Simulation summary

- intermetallic SrLa2Sn2 (P4/mbm): r²SCAN orbital-resolved DOS at E_F for Sr 4d (eV⁻¹ per Sr atom) 0.29, orbital-resolved DOS at E_F for La 5d (eV⁻¹ per La atom) 0.66, orbital-resolved DOS at E_F for La 4f (eV⁻¹ per La atom) 0.054, orbital-resolved DOS at E_F for Sn 5s (eV⁻¹ per Sn atom) 0.009, orbital-resolved DOS at E_F for Sn 5p (eV⁻¹ per Sn atom) 0.14
- sodium magnesium telluride (Na14Mg2Te9) (P-3), Li at the Mg position, optimal growth conditions for forming the defect: r2SCAN+rVV10 with HSE06 band edges (remark: further charges may be stable) formation energy (E_F = E_g/2) 0.41 eV
- Ba2NdCu2NbO8 (P4/mmm): r²SCAN % change in a per 1% change in cell volume 0.20, percent c-axis strain at 1% volumetric strain 0.61
- SrCu2SiSe4 (I222), hole transport: r2SCAN with spin–orbit coupling (remark: The undoped crystal's own electrons and holes change the coefficient by 10 μV/K or more up to 10¹⁸ per cm³ at 900 K, and the second set's often at heavier doping and lower temperature too. Those values hang on the gap, and on giving electrons and holes the same relaxation time. r2SCAN usually makes a gap too narrow. HSE06 gives these bands a gap of 1.31 eV) Seebeck coefficient α for a doping density of 1e+18/cm³ at room temperature 389 μV/K, Seebeck coefficient α for a doping density of 1e+19/cm³ at room temperature 200 μV/K, Seebeck coefficient α for a doping density of 1e+20/cm³ at room temperature 64 μV/K
- UAsTe (P4/nmm): r2SCAN+rVV10 absorption cross section per particle volume (C_abs/V) for a small sphere immersed in water, 400 to 700 nm 13 μm²/μm³, absorption cross section per particle volume (C_abs/V) for a small sphere immersed in water, 700 to 1350 nm 7.3 μm²/μm³
- C11H14Cl2O (P21): r2SCAN+rVV10 44 component of the elastic stiffness tensor in Voigt notation 6.5 GPa, 55 component of the elastic stiffness tensor in Voigt notation 5.1 GPa, 66 component of the elastic stiffness tensor in Voigt notation 7.5 GPa, 15 component of the elastic stiffness tensor in Voigt notation 0.7 GPa, 25 component of the elastic stiffness tensor in Voigt notation -0.4 GPa, 35 component of the elastic stiffness tensor in Voigt notation 4.4 GPa
- orthorhombic Ir2Si(001) on top of rhombohedral Sb2TeSe2(0001): r2SCAN+rVV10 shortest distance across the interface 2.56 Å
- lanthanum cobalt silver silicide (La2Co3AgSi4) (C222): SevenNet-0 (machine-learned potential) Debye temperature from elastic constants 299.8 K
- hafnium vanadium carbide (Hf4VC5) (I4/mmm): rev-vdW-DF2 average DOS within approximately ±0.4 eV of the Fermi level 0.307 states/eV per atom
- ScAlO3 perovskite, Sc self-interstitial: r2SCAN with HSE06 band edges (remark: further charges may be stable) number of unpaired electrons (q = +3) 0.00, number of unpaired electrons (q = +2) 1, number of unpaired electrons (q = +1) 0.00
- intermetallic Sr5Ir2Zn5 (C2/m): r²SCAN ρλ along the worst axis 41.6 ×10⁻¹⁶ Ω m²
- molybdenum chromium aluminum silicide (MoCrAl3Si) (P4mm): r²SCAN net spin moment 0.0 μ_B/atom